Ni4Ti3Er (P4/mmm, #123) by PBE => volume of the unit cell 118.8 Å³, number of atoms in the cell 8, volume per atom 14.85 Å³
MoOCl4 (I4) by rev-vdW-DF2 => cell volume V (Z = 2) 274.6 Å³
GaInN2 (P3m1, #156) by PBE => volume of the unit cell 55.35 Å³, number of formula units Z 1, volume per atom 13.84 Å³
LaNa2O6I (R-3, #148) by MACE-MPA-0 (machine-learned potential) => unit cell volume (hexagonal axes) 426.4 Å³, number of formula units Z 3
Pb3C2Ge (C2221) by PBEsol => unit cell volume 549.2 Å³, number of atoms in the cell 24
Tl2Au4S3 (Pmmn) by r²SCAN => cell volume (18 atoms) 443.2 Å³, volume per atom 24.62 Å³
SiSbTe2S (P1, #1) by r2SCAN+D3(BJ) => volume of the unit cell (Z = 2) 296.4 Å³
AlIn2Sb3 (P3m1, #156) by LDA => unit-cell volume 191.3 Å³, number of atoms in the cell 6
SnZr3H (Pm-3m, #221) by BEEF-vdW => volume of the unit cell (Z = 1) 90.72 Å³
InYS3 (Ama2, #40) by r2SCAN+rVV10 => cell volume V (Z = 4) 543.0 Å³
ordered In0.125Ga0.625Al0.25As (Pm, #6) by PET-OMat-S (machine-learned potential) => cell volume V 391.0 Å³, number of atoms in the cell 16
ZnCa3F8 (Pm-3m, #221) by SevenNet-0 (machine-learned potential) => cell volume V (12 atoms) 158.1 Å³, volume per atom 13.18 Å³
PbAs2Nb2O9 (I4/mmm, #139) by MACE-MPA-0+D3(BJ) (machine-learned potential) => conventional cell volume 365.6 Å³, number of atoms in the cell 28
Cs2Po (Pnma, #62) by r2SCAN+rVV10 => volume of the unit cell (Z = 4) 612.6 Å³
ordered Cd0.4Zn0.6Se0.4Te0.6 (R3m, #160) by PBE => cell volume V (hexagonal axes) 889.1 Å³, number of atoms in the cell 30, volume per atom 29.64 Å³
RhTi3 (Cmcm, #63) by PET-OMAD-S (machine-learned potential) => conventional cell volume (16 atoms) 242.2 Å³, volume per atom 15.14 Å³